First-principles data

Cu2In2Se3S (space group C2) was studied in r2SCAN meta-GGA, where its elastic constant (C46) equals 0.2 GPa.

Within r2SCAN+rVV10, C5H6ClN3O2 (space group P-1) is found to have an energy above hull of 444 meV/atom, a cohesive energy of 4.49 eV/atom and a density of 1.74 g/cm³.

The (21-31) facet of C8O15S (space group R3) was studied in r2SCAN+rVV10, where its surface energy equals 0.11 J/m2.

Within r2SCAN meta-GGA, NbPd9V2 (space group I4/mmm) is found to have a density of 10.79 g/cm³, an energy above competing phases of 2 meV/atom, a cohesive energy of 4.72 eV/atom and a states at Fermi level of 0.63 per eV per atom.

An isolated Si solute atom in Ru7Ta (space group P-6m2) was studied in r2SCAN meta-GGA (remark: it replaces Ru; with a chemical potential of 0.0 eV for the replaced atom), where its heat of solution from its element equals -0.99 eV.

Holes in OsGe2 (space group C2/m) was studied in HSE06+SOC, where its Seebeck coefficient at 600 K (doping 1e+18 per cm³) equals 110 μV/K, its Seebeck coefficient at 600 K (doping 1e+19 per cm³) equals 193 μV/K, its Seebeck coefficient at 600 K (doping 1e+20 per cm³) equals 219 μV/K and its Seebeck coefficient at 600 K (doping 1e+21 per cm³) equals 81 μV/K.

Bi6PdPt (space group R-3) was studied in r2SCAN+rVV10, where its resistivity times mean free path along worst axis equals 17.3 ×10⁻¹⁶ Ω m².

Within r2SCAN meta-GGA, LiBa2RuO6 (space group Fm-3m) is found to have a density of states within about 0.2 eV of the Fermi level of 0.585 states/eV per atom, a shear modulus (Hill average) of 49.47 GPa, a Young's modulus (Hill average) of 126.6 GPa, a Poisson's ratio (Hill average) of 0.279, a longitudinal speed of sound in a polycrystal of 5.153 km/s and a transverse speed of sound in a polycrystal of 2.851 km/s.